HSE predicts that FrNbCl6 (C2/c) has a calculated band-gap energy of 3.4 eV.

r²SCAN gives Zr3O2 (R-3c) a calculated band-gap energy of 0.0 eV.

mBEEF predicts that Hf3Nb3B4 (Amm2) has a calculated band-gap energy of 0.0 eV.

r²SCAN gives Sc29Ta8Ag43 (I-42m) a calculated band-gap energy of 0.0 eV.

HSE gives YPdZn2Al (Imm2) a calculated band-gap energy of 0.0 eV.

HSE predicts that NiV4S8 (P63/mmc) has a calculated band-gap energy of 0.8 eV.

r²SCAN predicts that Pd7Te (Fm-3m) has a calculated band-gap energy of 0.0 eV.

HSE predicts that CsZnNpTe3 (Cmcm) has a calculated band-gap energy of 1.5 eV.

r²SCAN gives Sr2Mg2ZnHg3Si4 (P1) (remark: doubtful) a calculated band-gap energy of 0.0 eV.

r²SCAN gives LaMnN3 (P-1) a calculated band-gap energy of 0.8 eV.

HSE gives HgIrCl6 (C2) a calculated band-gap energy of 0.5 eV.

HSE predicts that Sr2Mn2O5 (Cmmm) has a calculated band-gap energy of 2.1 eV.